Sr2GaSn [Amm2] was studied in r²SCAN, where its CIELAB lightness equals 72, its CIELAB a* equals 0.00, its CIELAB b* equals -2 and its CIELAB chroma equals 2.
TiCr2BiO8 [Cmmm, No. 65] was studied in r2SCAN+U, where its modulus of the chromium nuclear quadrupole coupling e²Qq/h equals 9.40 MHz, its frequency of the uppermost Cr NQR line equals 4.74 MHz, its principal EFG component Vzz at the Ti site equals -1.52 ×10²¹ V/m², its quadrupole asymmetry parameter for titanium equals 0.60, its modulus of the titanium nuclear quadrupole coupling e²Qq/h equals 9.09 MHz and its frequency of the uppermost Ti NQR line equals 1.87 MHz.
SnCdTl2Te4 [I-42m, No. 121] was studied in r2SCAN+SOC (remark: The undoped crystal's own electrons and holes change the coefficient by 10 μV/K or more up to 10¹⁸ per cm³ at 600 K and up to 10¹⁹ at 900 K, and the second set's often at heavier doping and lower temperature too. Those values, of which some even have their sign reversed, hang on the gap, and on giving electrons and holes the same relaxation time. r2SCAN usually makes a gap too narrow. HSE06 gives these bands a gap of 0.68 eV), where its intrinsic Seebeck coefficient at room temperature with DOS scattering equals -288 μV/K, its intrinsic Seebeck coefficient at 600 K with DOS scattering equals -54 μV/K and its intrinsic Seebeck coefficient at 900 K with DOS scattering equals 6 μV/K.
Within r2SCAN with HSE06 band edges, the Zr2Rh/GaAs(001) interface (remark: this method failed its lab check) is found to have an electron injection barrier of 0.58 eV and a hole injection barrier of 0.64 eV.